First-principles data

Rb2SnO2 (P21/m) | DFT-r2SCAN | density: 4.15 g/cc
tetragonal VCo3Si6 (P-4c2) | DFT-r2SCAN | density: 5.35 g/cc | atomisation energy per atom: 4.94 eV/atom
monoclinic ScTeI (P21/m) | r2SCAN+D4 | density: 4.89 g/cc | energy relative to the most stable decomposition products: 23 meV per atom
monoclinic RbVS2 (C2/c) | r2SCAN+rVV10 | density: 3.06 g/cc | energy relative to the most stable decomposition products: 72 meV per atom | atomisation energy per atom: 4.29 eV/atom